Mg3Ru [I4/mmm], (100) surface, 4.1 Å film by GGA-PBEsol → work function φ 3.3 eV
D023 MnPd3 [I4/mmm], (101) surface, ending in half a plane of Pd over Mn, Pd and Pd by r²SCAN → work function φ 4.3 eV
HfNb2B4 [Immm], (100) surface, 7.9 Å film by r²SCAN → work function φ 4.0 eV
Pu-Pt-In compound Pu2Pt2In [P4/mbm], (110)-oriented surface, top layer a half layer of In, then Pu by r²SCAN → work function φ 3.7 eV
Li2HgHF6 [C2/m], (100)-oriented surface, 5.6 Å film by HSE03+SOC → work function φ 8.2 eV
tungsten iron boride (W2FeB2) [Immm], (112)-oriented surface by r²SCAN → work function φ 4.9 eV
Nb-Au-Sn compound Nb2AuSn [I4/mmm], (001)-oriented surface, top layer 2 Nb, then AuSn by r²SCAN → work function φ 4.9 eV
MgPd4Cu3 [P4/mmm], (001) surface, ending in 2 Pd over MgCu by r²SCAN → work function φ 4.4 eV
barium silver vanadium sulfide (BaAg2VS4) [I222], (001)-oriented surface, top layer Ag, then 2 S by r²SCAN → work function φ 4.9 eV
RhPt2Ga2 [P-3m1], (10-11) surface, 8.8 Å film by HSE12 → work function φ 5.1 eV
Y5Ge4 [Cmce], (110) surface, ending in half a plane of Y over Y and Ge by r²SCAN → work function φ 3.1 eV
Sc6Ag5 [Immm], (123) surface by r²SCAN → work function φ 3.5 eV